DFT results

Cu3SbSe4 (I-42m) / DFT (r2SCAN) / bulk resistivity at room temperature 75.0 μΩ cm
Sn4GeSe5 (I4) / r2SCAN+rVV10 / ΔE(VB1–VB2) 0.29 eV
V3Sc2Na3O12 (Ia-3d) / DFT (r2SCAN) / number of electrons in occupied 3d states per Sc atom 1.1 / occupied Sc 3d band centre relative to the VBM -2.56 eV / number of electrons in occupied 3d states per V atom 2.9 / occupied V 3d band centre relative to the VBM -3.00 eV / number of electrons in occupied 2p states per O atom 4.9 / occupied O 2p band centre relative to the VBM -1.86 eV
K6Br5F (C2/m) / r2SCAN+rVV10 / shortest K–F bond length 2.87 Å / shortest K–Br bond length 3.16 Å
Al2Ta3Ti3C4 (P3m1) / GAM / density of states within about 0.4 eV of the Fermi energy 0.299 states/eV per atom
C3H4BrN3O3Pb (Pna21) / r2SCAN+rVV10 / stiffness coefficient c11 40.5 GPa / stiffness coefficient c12 21.9 GPa / stiffness coefficient c13 28.2 GPa / stiffness coefficient c22 24.3 GPa / stiffness coefficient c23 19.4 GPa / stiffness coefficient c33 49.3 GPa
ScCuLa2Se5 (Cmc21) / r2SCAN + spin-orbit coupling / spin splitting of the valence band 0.00 meV / linear-in-k valence-band spin-splitting parameter 0.12 eV Å / spin-orbit-induced spin splitting in the conduction band 6 meV / k-linear conduction-band spin-splitting coefficient 0.10 eV Å
SrB12H12 (P31c) / DFT (r2SCAN) / shear elastic modulus 12.2 GPa / Young modulus 30.8 GPa / lateral contraction ratio ν 0.26 / calculated density 1.55 g/cm^3 / bulk modulus 21.7 GPa / Ranganathan–Ostoja-Starzewski anisotropy index 0.17